{"compound": "TbNiGe", "space_group": "Pnma", "method": "DFT (r2SCAN)", "density [g/cm3]": 9.08, "energy above the lowest-energy combination of other phases [meV/atom]": -34, "DOS at the Fermi level [per eV per atom]": 0.59}